At the DFT-PBE level, rhombohedral tungsten diselenide (No. 160) shows a unit cell volume (hexagonal axes, Z = 3) of 221.8 Å³ and a volume per atom of 24.64 Å³. According to HISS+SOC, Ti3Ta2NbGeSi2 (Amm2) has a cell volume V of 281.8 Å³ and a number of formula units Z of 2. According to DFT-r2SCAN, monoclinic BaBiO3 (C2/m) has a volume of the unit cell (20 atoms) of 331.4 Å³. According to PET-OMat-S (machine-learned potential), tetragonal ordered Sn0.0625Si0.4375Ge0.5 (No. 115) has a unit-cell volume of 365.3 Å³ and a number of atoms in the cell of 16. At the r2SCAN+rVV10 level, AgCl (F-43m) shows a unit-cell volume (8 atoms) of 209.3 Å³ and a volume per atom of 26.16 Å³. According to DFT-PBEsol, Sr3Lu2Ag2O5Se2 (I4/mmm) has a unit cell volume of 497.4 Å³, a number of atoms in the cell of 28 and a volume per atom of 17.77 Å³. According to r2SCAN+rVV10, cubic YbLiCs2At6 (No. 225) has a unit cell volume (Z = 4) of 1793 Å³. According to DFT-r2SCAN, tetragonal Mg5Er2Sr (No. 123) has a conventional cell volume of 222.4 Å³, a number of atoms in the cell of 8 and a volume per atom of 27.80 Å³. According to r2SCAN+SOC, tetragonal Zn2Au2Sr (No. 129) has a volume of the unit cell (10 atoms) of 210.8 Å³. At the PBE0 level, Y3LiAl2 (P4/mmm) shows a unit-cell volume (6 atoms) of 144.2 Å³. At the HSE12 level, rhombohedral PbSn6Si3 (No. 160) shows a cell volume V (hexagonal axes, 30 atoms) of 916.7 Å³. At the MACE-MPA-0+D3(BJ) (machine-learned potential) level, monoclinic Si2S3O (No. 5) shows a conventional cell volume (Z = 2) of 241.4 Å³ and a volume per atom of 20.11 Å³.